With rev-vdW-DF2, we obtain for the Co-Hf-V compound Co2HfV in P4/mmm a cell volume V of 54.75 Å³ and a number of atoms in the cell of 4.
With DFT (r2SCAN), we obtain for Ta3Ga2B4 (tantalum gallium boride) in Immm a unit cell volume of 203.9 Å³, a number of atoms in the cell of 18 and a volume per atom of 11.33 Å³.
Calculations on S3TeZn4 in I-42m with r2SCAN+rVV10 yield a unit cell volume of 341.0 Å³, a number of formula units Z of 2 and a volume per atom of 21.31 Å³.
Calculations on the Eu-Sn compound EuSn3 in P4/mmm with DFT-PBEsol yield a unit cell volume (4 atoms) of 102.3 Å³.
Calculations on ordered In0.5Ga0.5Se in P4/mmm with DFT-PBEsol yield a cell volume V (4 atoms) of 89.79 Å³.
With DFT (r2SCAN), we obtain for Ge4PbSi4Sn3 in Cm a unit cell volume (24 atoms) of 621.0 Å³ and a volume per atom of 25.88 Å³.
Calculations on Hf2S2SeTe3Zr in Cm with r2SCAN+D3(BJ) yield a conventional cell volume (18 atoms) of 491.8 Å³ and a volume per atom of 27.32 Å³.
With PET-OMat-S+D3(BJ) (machine-learned potential), we obtain for cubic CeO2 a unit cell volume of 160.3 Å³ and a number of atoms in the cell of 12.
With r2SCAN+U, we obtain for Ce4FeO10 (cerium iron oxide) in P2/c a cell volume (30 atoms) of 381.0 Å³.
With PET-OMat-S (machine-learned potential), we obtain for the Ta-Ti-Mn compound TaTiMn4 in F-43m a cell volume (24 atoms) of 309.1 Å³.
With DFT (r2SCAN), we obtain for SrCu6P2 in P4/mmm a conventional cell volume (Z = 1) of 136.0 Å³ and a volume per atom of 15.11 Å³.
Calculations on Ge2Mg2SeTe3 in P4/mmm with DFT (LDA) yield a cell volume V of 195.4 Å³ and a number of atoms in the cell of 8.
With DFT (LDA), we obtain for Cr3Si-type GeV3 a conventional cell volume (Z = 2) of 101.1 Å³.
With DFT (r2SCAN), we obtain for Lu2Cu2SrPbSe6 in Amm2 a volume of the unit cell (24 atoms) of 567.7 Å³.
Calculations on the Mo-Ru-Ag-Rh compound Mo2Ru3Ag2Rh in Amm2 with optPBE-vdW yield a unit-cell volume (Z = 2) of 243.4 Å³.
Calculations on BaAuSi (barium gold silicide) in P-6m2 with DFT-PBEsol yield a conventional cell volume (Z = 1) of 78.81 Å³ and a volume per atom of 26.27 Å³.
With DFT-PBEsol, we obtain for ordered W0.5Mo0.5Ru in P4/mmm a volume of the unit cell of 57.84 Å³, a number of atoms in the cell of 4 and a volume per atom of 14.46 Å³.
Calculations on Ge6Ni23Se4 in Cm with r2SCAN+rVV10 yield a unit cell volume (66 atoms) of 810.5 Å³.
Calculations on TaNbP2 in Cm with PET-OMat-S (machine-learned potential) yield a unit cell volume of 256.7 Å³ and a number of formula units Z of 4.
With DFT (r2SCAN), we obtain for LiAg3O2 (lithium silver oxide) in Ibam a conventional cell volume of 335.5 Å³ and a number of formula units Z of 4.
With hybrid DFT (HSE06), we obtain for the Ba-Sr-Zn compound BaSr2Zn in I4/mmm a unit-cell volume (16 atoms) of 725.7 Å³.
Calculations on ZnHg3S4 (zinc mercury sulfide) in I-42m with r2SCAN0+SOC yield a volume of the conventional unit cell of 379.0 Å³, a number of formula units Z of 2 and a volume per atom of 23.69 Å³.
Calculations on YSnVS5 in Pbam with r2SCAN+rVV10 yield a cell volume V (32 atoms) of 673.3 Å³ and a volume per atom of 21.04 Å³.
With DFT-PBEsol, we obtain for B2 MnNi in Pm-3m a volume of the conventional unit cell (Z = 1) of 23.60 Å³.